DFT results

A 2D slab of platinum selenide PtSe2 was studied in DFT-LDA, where its ionization potential equals 5.91 eV.
The (10-10) surface plane of lutetium fluoride LuF3 (P-3m1, no. 164) (10.1-Å-thick slab) was studied in HSE06@PBE, where its surface ionization energy equals 11.08 eV.
Within DFT (PBE), the (11-20) surface of Li2CdZnP2 (R3m) (8.4 Å film) is found to have a surface ionization energy of 4.21 eV.
Within HSE06@PBE, the (110) surface of Si3C2Ge (C2221) (9.1 Å film) is found to have a surface ionization energy of 4.93 eV.
A (001) film of MgS (about 10 Å thick, with Zn for the outermost Mg) was studied in DFT (PBEsol), where its ionization potential equals 5.72 eV.
The (10-10) surface of wurtzite GaP (P63mc) (9.9 Å film) was studied in DFT (PBE), where its surface ionization energy equals 5.21 eV. As measured, GaP (F-43m) has a surface ionisation energy of 6.01 eV.
The (010) surface of InGa2Sb3 (Imm2) (20.2 Å film) was studied in DFT (PBE), where its surface ionization energy equals 4.46 eV.
A 2D slab of BN (P-6m2, no. 187) (2 monolayers) was studied in SCAN (remark: doubtful), where its surface ionization energy equals 6.11 eV.
Within HSE06 hybrid DFT, the CdHgSTe (11-20) surface (R3m, no. 160) (4.4-Å-thick slab) is found to have a surface ionization energy of 5.93 eV.
Within HSEsol, a 2D slab of CrOCl (Pmmn, no. 59) (3 monolayers) is found to have a surface ionization energy of 7.55 eV.
Within DFT (PBEsol), a 2D slab of Al3P2N is found to have an ionization potential of 4.82 eV.
A sheet of SnZnSe2 (two layers, turned 180°, Se over Se) was studied in DFT-LDA (remark: doubtful), where its ionization potential equals 6.57 eV.